Formula; Space group; Method; Result
Ca5Ni15B4; P63/mmc; DFT (r2SCAN); "energy width ΔE of the hyperbolic window 0.00 eV; average interband contribution to Im(ε) in the 800–2500 nm range 45"
YAgCuTe₃; P2₁/m, No. 11; r2SCAN+rVV10; "Re(ε) at 633 nm 8.4; imaginary part of the dielectric function at 633 nm 6.0"
Sn₂PtS₂Se₄; P3m1, No. 156; r2SCAN+rVV10; E_form -0.46 eV atom⁻¹
BaNb₂Xe₅F₂₂; Fmmm, No. 69; DFT (r2SCAN); "energy above the hull (EAH) 0.0 meV per atom; cohesive energy 3.24 eV atom⁻¹; density 3.99 g/cm^3; E_form (SOC) -2.110 eV atom⁻¹"